DFT results

We ran r2SCAN meta-GGA on Y2ScMg (space group P4mm) and found that its energy above hull (E_hull) is 53 meV per atom, its atomization energy per atom is 3.50 eV per atom, its D(E_F) is 1.03 per eV per atom, its Sommerfeld constant without mass enhancement is 9.72 mJ/(mol K²) and its density is 3.59 g/cc.